Computed values

rev-vdW-DF2 run on Si3C (P63mc) finished: conventional cell volume = 119.3 Å³, number of atoms in the cell = 8
HSE06 run on CdHg2Zn2Te5 (R3m) finished: conventional cell volume (hexagonal axes) = 983.5 Å³, number of formula units Z = 3